With DFT (LDA), we obtain for CaYZn4 (Immm, #71) a density of states within about 0.2 eV of the Fermi energy of 0.610 states/eV per atom.